r2SCAN predicts that Li1 O5 Sc4 [#87] has a K_0 of 176 GPa. HSE06 gives Au3 Cd1 Cu11 La6 Sn9 [#21] a DOS within ~0.4 eV of E_F of 0.344 states/eV per atom.